DFT results

formula	space group	system	method	remark	γ_surf [J m-2]
tantalum ruthenium tin telluride Ta2Ru2SnTe	I-42d, no. 122	(213) surface plane	r2SCAN	may be polar	1.97
Al2Te3	Cc	(111) surface	r2SCAN	may be polar	0.40
calcium manganese oxide	Pnma, no. 62	(121) surface plane	r2SCAN	-	1.33
ZrNb2Fe4Co	R3m	(10-10) surface	r2SCAN	-	2.53
Tc2PdPt8	C2/m	(100) surface	r2SCAN	-	1.92
CaNiGa4 intermetallic	Cmcm, no. 63	(112) surface plane, outermost layer Ga, subsurface Ni	r2SCAN	-	1.02
TaRh2Al	P4/mmm	(110) surface, 4.1 Å film	BEEF-vdW	doubtful: it includes the strain energy of another functional's geometry	2.36
Cr2Rh3 intermetallic	Cmcm, no. 63	(100) surface plane	r2SCAN+rVV10	-	2.77
columbite cobalt(II) niobate	-	(100) surface plane, outermost layer half a layer of Co, subsurface O	r2SCAN+U	-	1.14
barium trisulfide	P-421m, no. 113	(111) surface plane	r2SCAN	-	0.40
Fe3Co4Al intermetallic	Im-3m, no. 229	(321) surface plane	r2SCAN	-	2.89
KGaS2	I-42d	(110) surface	r2SCAN	-	0.37